DFT results

magnesium tin bromide (MgSnBr6) (R-3) by PET-MAD-S 1.6 (machine-learned potential) => unit cell volume (hexagonal axes, 24 atoms) 688.6 Å³
BiSb3Se2Te4 (Cm) by PET-OMat-S+D3(BJ) (machine-learned potential) => conventional cell volume 608.9 Å³, number of formula units Z 2
Cs2GeO3 (C2/m) by r2SCAN+rVV10 => unit cell volume 518.9 Å³, number of formula units Z 4
InGa3N3As (R3m) by GFN1-xTB (tight binding) (remark: doubtful: it relaxed to a cell whose proportions differ from the given one's by over 8%) => conventional cell volume (hexagonal axes, 24 atoms) 366.6 Å³, volume per atom 15.28 Å³
Bi4PO4I (C2/m) by PBE => volume of the unit cell 411.4 Å³, number of formula units Z 2
Ga2Al2PAs3 (R3m) by r2SCAN => unit cell volume (hexagonal axes, 24 atoms) 532.4 Å³
B-type Ho2O3 by PBEsol => volume of the conventional unit cell (30 atoms) 396.3 Å³
orthorhombic antiperovskite Sr3SiO by PBEsol => cell volume V (Z = 4) 501.6 Å³
magnesium tungsten oxide (MgWO4) (I4_1/a) by r2SCAN => cell volume 261.7 Å³, number of atoms in the cell 24
scandium hafnium tantalum carbide (Sc4Hf8Ta4C15) (R-3m) by r2SCAN => cell volume (hexagonal axes, Z = 3) 1163 Å³, volume per atom 12.51 Å³
Ti4SiN3 (R-3m) by vdW-DF3-opt2 => cell volume (hexagonal axes, 24 atoms) 263.3 Å³
Pb3ZnS3Se (Pm) by r2SCAN => cell volume V 246.7 Å³, number of formula units Z 1
HfZrO4 (P21/c) by MACE-MPA-0 (machine-learned potential) => conventional cell volume 156.4 Å³, number of atoms in the cell 12, volume per atom 13.03 Å³
vanadium phosphide (VP) (I4_1md) by HSE06 => cell volume V (8 atoms) 102.2 Å³
Cu2In intermetallic (Cmcm) by PBEsol+D3(BJ) => cell volume 167.8 Å³, number of atoms in the cell 12
FeCo2 intermetallic (Cmcm) by r2SCAN => unit cell volume 134.9 Å³, number of formula units Z 4, volume per atom 11.24 Å³
SrAlBO4 (I-4) by r2SCAN => volume of the unit cell 170.7 Å³, number of atoms in the cell 14, volume per atom 12.19 Å³
HfSiO4 (P4/nbm) by SevenNet-0+D3(BJ) (machine-learned potential) => unit cell volume 114.9 Å³, number of formula units Z 2
InGa3AlAs2Sb3 (Cm) by r2SCAN => unit cell volume 548.6 Å³, number of formula units Z 2, volume per atom 27.43 Å³
CsCl-type TiCo by LDA (remark: doubtful) => unit cell volume (2 atoms) 24.49 Å³
Cd2Hg3ZnS6 (P3m1) by r2SCAN => volume of the unit cell 297.7 Å³, number of atoms in the cell 12, volume per atom 24.81 Å³
HfPd2In (Fm-3m) by HSE06 => volume of the unit cell (16 atoms) 281.6 Å³
ScTiCu intermetallic (P4/nmm) by PET-OMAD-S (machine-learned potential) => cell volume (Z = 2) 100.8 Å³
Ca2NbN3 (C2/c) by LDA => conventional cell volume 352.8 Å³, number of atoms in the cell 24
RbAu4In6 intermetallic (P-6m2) by PBEsol => volume of the unit cell 253.4 Å³, number of atoms in the cell 11, volume per atom 23.04 Å³
cadmium manganese oxide (CdMn2O4) (I4_1/amd) by r2SCAN+U => unit cell volume 336.0 Å³, number of atoms in the cell 28
Mn5Co2Ni5 intermetallic (C2/m) by PBEsol (remark: doubtful) => conventional cell volume 260.6 Å³, number of formula units Z 2
LaAg5 intermetallic (F-43m) by r2SCAN => unit-cell volume 491.0 Å³, number of atoms in the cell 24
AgScP2S6 (P-31c) by PBE => cell volume V 504.4 Å³, number of formula units Z 2
Mo2SeS3 (P-6m2) by r2SCAN+rVV10 => unit-cell volume 224.2 Å³, number of formula units Z 2, volume per atom 18.68 Å³
Ca2MgAg4Al3 (P-4m2) by PET-MAD-S 1.6 (machine-learned potential) => cell volume V (10 atoms) 214.2 Å³
Ni5GaAs2 (Immm) by r2SCAN => volume of the conventional unit cell (Z = 2) 201.8 Å³, volume per atom 12.61 Å³